First-principles data

GGA-PBEsol run on Al6Fe6CuMn3 [No. 5] (remark: doubtful) finished: conventional cell volume (32 atoms) = 360.8 Å³, volume per atom = 11.27 Å³
r²SCAN run on Hg3MgSe3Te [No. 156] finished: cell volume V = 242.1 Å³, number of formula units Z = 1
r²SCAN run on SiC [No. 24] finished: conventional cell volume (Z = 8) = 175.7 Å³
EAM (force field) run on MoAg4 [I4/m] finished: unit cell volume = 172.0 Å³, number of atoms in the cell = 10, volume per atom = 17.20 Å³
LDA run on AlIn3Sb2As2 [No. 25] finished: unit cell volume = 235.5 Å³, number of formula units Z = 1
PET-OMat-S (machine-learned potential) run on Cu3Ir [No. 129] finished: unit cell volume (8 atoms) = 101.1 Å³
PET-OMat-S (machine-learned potential) run on Pb5SnSe4S2 [P2/m] finished: cell volume V = 344.5 Å³, number of formula units Z = 1, volume per atom = 28.70 Å³
PET-OMAD-S (machine-learned potential) run on GaBiF6 [No. 148] finished: unit cell volume (hexagonal axes) = 375.4 Å³, number of formula units Z = 3
HSE run on KScIn2I5Cl [P1] finished: unit cell volume (Z = 1) = 434.8 Å³, volume per atom = 43.48 Å³
r2SCAN+D3(BJ) run on Zr2HfSeS5 [No. 8] finished: volume of the conventional unit cell (18 atoms) = 416.5 Å³
vdW-DF-cx run on MoAs23Te12Se24 [Pm] finished: unit-cell volume (60 atoms) = 1480 Å³
GGA-PBE run on AuInSnO4 [Pmc21] finished: unit cell volume = 193.6 Å³, number of formula units Z = 2
SevenNet-l3i5 (machine-learned potential) run on NbMo [Pm-3m] finished: unit-cell volume = 34.14 Å³, number of formula units Z = 1
r²SCAN run on In5Ag2Ba [No. 71] finished: unit-cell volume (Z = 2) = 415.5 Å³
r²SCAN run on RbKNaP [P63mc] finished: volume of the unit cell (8 atoms) = 257.4 Å³
r²SCAN run on SiGe2N4 [No. 11] finished: volume of the unit cell = 163.5 Å³, number of atoms in the cell = 14
r²SCAN run on Ta2Nb2CN3 [No. 156] finished: conventional cell volume = 88.28 Å³, number of atoms in the cell = 8
r²SCAN run on InScYN3 [No. 44] finished: conventional cell volume (12 atoms) = 155.6 Å³
rev-vdW-DF2 run on Al2MgS4 [No. 166] finished: conventional cell volume (hexagonal axes) = 433.9 Å³, number of formula units Z = 3
r²SCAN run on CaSb2ZrO6 [No. 146] (remark: doubtful) finished: unit cell volume (hexagonal axes) = 505.5 Å³, number of atoms in the cell = 30
r²SCAN run on CoV3Hf2 [No. 166] finished: unit cell volume (hexagonal axes, Z = 3) = 277.8 Å³
PET-OMat-S (machine-learned potential) run on Fe5Co6Pt2Ni [P4mm] finished: conventional cell volume = 168.0 Å³, number of formula units Z = 1, volume per atom = 12.00 Å³
GGA-PBEsol run on Bi2NbHf3P2 [No. 156] finished: volume of the conventional unit cell (Z = 1) = 162.5 Å³, volume per atom = 20.32 Å³
GGA-PBEsol run on YAgSb2 [P4/nmm] finished: unit cell volume = 187.9 Å³, number of formula units Z = 2, volume per atom = 23.48 Å³